Calculated properties

According to the study of adsorption in HSE06 (starting from r2SCAN's structures), the (001) surface of Ti3N2 (Immm) has an adsorption energy of O by HSE06 of -2.892 eV.